DFT results

At the DFT-r2SCAN level, Zr2Pt9Sn [P4/mmm, #123] shows a real part ε_1 of the complex permittivity for 633 nm light of 16 and an ε″(633 nm) of 34. At the DFT-r2SCAN level, BaGa2Al2 [P4/nmm, #129] shows an imaginary part of the dielectric constant due to interband transitions at 0.5 eV of 37, an imaginary part of the dielectric constant due to interband transitions at 0.75 eV of 28, an imaginary part of the dielectric constant due to interband transitions at 1 eV of 23, an imaginary part of the dielectric constant due to interband transitions at 1.25 eV of 19, an imaginary part of the dielectric constant due to interband transitions at 1.5 eV of 22 and an imaginary part of the dielectric constant due to interband transitions at 2 eV of 28. According to DFT-PBEsol, Ni2Co3Ru5 [Amm2, #38] (Amm2 ordered phase, 60% dissimilar pairs) has an a-axis lattice constant of 3.621 Å, a length of lattice vector b of 3.628 Å, a c-axis length of 18.06 Å, a ρ of 11.19 g/cm³ and a mean nearest-neighbour distance of 2.523 Å. According to r²SCAN+rVV10, Ba3Sb2O [Pbam, #55] has an O 2p PDOS per atom integrated over occupied states of 5.3 and a band center ε_2p − E_VBM of occupied O states of -2.47 eV. At the DFT-r2SCAN level, anti-cotunnite magnesium stannide shows a mean Bader atomic volume of magnesium of 8.1 Å3 and a mean Bader atomic volume of tin of 55.0 Å3. According to DFT-r2SCAN, Fr8Au5S [I-4, #82] has a density of states at the Fermi energy including spin-orbit interaction of 0.64 per eV per atom. According to DFT-PBEsol, Na2ZnGeTe4 [I-4, #82] has a hole conductivity effective mass (directional harmonic mean) of 0.368 mₑ, an elastic stiffness coefficient c11 of 44.10 GPa, an elastic stiffness coefficient c12 of 21.29 GPa, an elastic stiffness coefficient c13 of 19.56 GPa and an elastic stiffness coefficient c33 of 16.86 GPa. At the r²SCAN+U level, RbNa7Co2O6 [C2/m] shows a B/G ratio of 2.31, a speed of longitudinal sound waves of 5.12 km s⁻¹, a S-wave velocity V_S of 2.68 km s⁻¹, a v_m of 3.00 km s⁻¹, a θ_D of 357 K and a κ_L,min of 0.93 W m⁻¹ K⁻¹. According to DFT-r2SCAN, a Fe7Al(100) slab [I4/mmm, #139] (slab: large) has an E_ads(H) from r2SCAN of -0.90 eV, a ΔE_CH3* (r2SCAN) of 0.03 eV and a ΔE(H*) − ΔE(CH3*) computed with r2SCAN of -0.93 eV. At the DFT-r2SCAN level, Na3Sr(BO3)2 [P-3m1, #164] shows a saturation magnetic polarisation J_s of 0.070 T and a spin polarization at the Fermi level of -100 %. According to DFT-r2SCAN, Pt4AlGa3Ge4 [P-43m, #215] has a volume of 17.6 Å³ per atom. At the DFT-r2SCAN level, Sc3Ni2Al [Fd-3m, #227] shows a reflection dip wavelength λ_dip of 440 nm and a reflectance at the dip of 49 %. At the HISS level, Zr4N2O5 [I4cm, #108] shows a calculated band-gap energy of 4.28 eV. According to DFT (LDA), CdIn7 [Fm-3m] has a volume of 24.0 Å³ per atom. According to DFT-r2SCAN, BaHfN2 [P4/nmm, #129] (absolute temperature 300 K) has a κ_ph of 6.4 W m⁻¹ K⁻¹, a phonon thermal conductivity of the isotopically pure crystal of 6.5 W m⁻¹ K⁻¹, a lattice thermal conductivity including grain-boundary scattering (100 nm grains) of 4.9 W m⁻¹ K⁻¹, a phonon thermal diffusivity D_ph of 3.4 mm²/s, a ρc_v of 1.91 MJ/(m³ K) and a heat-capacity-weighted anharmonic linewidth-to-frequency ratio in percent of 1.7. At the r²SCAN+rVV10 level, a film of rhombohedral KHoS2(0001) on orthorhombic Ag2BaSnSe4(010) shows a separation work of 0.233 J m-2, a shortest interatomic distance across the interface of 3.34 Å and an interface dipole of -1.76 eV. According to r²SCAN+rVV10, HgZn4Te5 [P3m1, #156] has a volume of 29.4 Å³ per atom. According to r²SCAN+rVV10, PdSnI4 [C2/c] has a Pd 4d PDOS per atom integrated over occupied states of 9.1, a band center ε_4d − E_VBM of occupied Pd states of -2.15 eV, a Sn 5s PDOS per atom integrated over occupied states of 2.0, a band center ε_5s − E_VBM of occupied Sn states of -5.39 eV, a Sn 5p PDOS per atom integrated over occupied states of 1.7 and an I 5p PDOS per atom integrated over occupied states of 5.2. At the r²SCAN with HSE06 band edges level, Cu vacancy in stannite Cu2CdGeSe4 [I-42m] (in the growth that favours it most) shows a formation energy at the VBM for charge state 0 of 0.64 eV and a formation energy at the VBM for charge state -1 of 0.69 eV. According to r²SCAN+rVV10, Ba2LaInTe4 [P2/m, #10] has a rate of change of the band gap with pressure of -140 meV/GPa, a calculated dE_g/d ln V of 4.73 eV, a calculated dE_g^dir/d ln V of 3.98 eV and a bulk modulus of elasticity of 33.8 GPa. At the r²SCAN+SOC level, Nb2NiSe2S4 [C2/m, #12] (remark: The undoped crystal's own electrons and holes change the coefficient by 10 μV/K or more up to 10²¹ per cm³ at 300 K, up to 10²¹ at 600 K and up to 10²¹ at 900 K, and the second set's often at heavier doping and lower temperature too. Those values, of which some even have their sign reversed, hang on the overlap, and on giving electrons and holes the same relaxation time. r2SCAN can close a real gap. HSE06 gives these bands no gap) shows an electrical conductivity per relaxation time σ/τ of the undoped material in its most conductive direction at room temperature of 250 ×10¹⁸ per Ω m s, an electrical conductivity per relaxation time σ/τ of the undoped material in its most conductive direction at 600 K of 240 ×10¹⁸ per Ω m s, an electrical conductivity per relaxation time σ/τ of the undoped material in its most conductive direction at 900 K of 230 ×10¹⁸ per Ω m s, an undoped σ/τ along the second-best conducting axis at room temperature of 33 ×10¹⁸ per Ω m s, an undoped σ/τ along the second-best conducting axis at 600 K of 32 ×10¹⁸ per Ω m s and an undoped σ/τ along the second-best conducting axis at 900 K of 32 ×10¹⁸ per Ω m s. At the r²SCAN with HSE06 band edges level, Ga-site Si (Si(Ga)) in GaAl3O6 [R-3, #148] (under the most favorable growth conditions for the defect) shows a defect formation energy E^f for a mid-gap Fermi level of 0.66 eV. At the DFT-PBEsol level, Pb2Cd2S3Te [Cm, #8] (uniaxially strained by -0.8% along [010]) shows a volume of 24.7 Å³ per atom. According to r²SCAN+rVV10, Pt2Te3Se [C2/m, #12] has a CIE 1976 lightness of 82, a CIELAB red-green coordinate a* of -1, a b* coordinate in CIELAB colour space of -1 and a CIELAB chroma C* of 2.